Calculated properties

InBr3 (indium(III) bromide) (R-3), Al dopant on an In site (Al_In), optimal growth conditions for forming the defect | r2SCAN+rVV10 with HSE06 band edges (remark: further charges may be stable) | formation energy with Fermi level in mid gap 0.07 eV
Mg7Ga2Al2 (P-1) | r²SCAN | mean Bader charge (Mg) 1.39 e | mean Bader charge (Ga) -2.48 e | mean Bader charge (Al) -2.39 e
ordered Co2Si0.75Ge0.25 (Pm) | GGA-PBEsol | formation energy -0.45 eV per atom
Sc4Se5S (C2/m), holes | r2SCAN+SOC (remark: The undoped crystal's own electrons and holes change the coefficient by 10 μV/K or more up to 10²⁰ per cm³ at 300 K, up to 10²⁰ at 600 K and up to 10²¹ at 900 K, and the second set's often at heavier doping and lower temperature too. Those values, of which some even have their sign reversed, hang on the overlap, and on giving electrons and holes the same relaxation time. r2SCAN can close a real gap. HSE06 gives these bands a gap of 0.40 eV) | Seebeck coefficient at 300 K (doping 1e+18 per cm³) -30 μV/K | Seebeck coefficient at 300 K (doping 1e+19 per cm³) -20 μV/K | Seebeck coefficient at 300 K (doping 1e+20 per cm³) 63 μV/K | Seebeck coefficient at 300 K (doping 1e+21 per cm³) 39 μV/K
C24H36N10Ni (P-1) | r2SCAN+rVV10 | energy above hull 159 meV/atom | cohesive energy 4.61 eV/atom | density 1.44 g/cm³
Sb(0001) on an anatase-structured TiO2(101) substrate | r2SCAN+rVV10 (remark: this method failed a lab check: a work of adhesion's change between two substrates) | work of separation 0.34 J/m² | work of adhesion (at most twice the metal's surface energy) 0.34 J/m² | contact angle 83 degrees
FePt2Ni (P4/mmm) | r²SCAN | magnetic moment 1.29 μB per atom
MgPdBi (F-43m) | r²SCAN | states at Fermi level with spin-orbit coupling 0.34 per eV per atom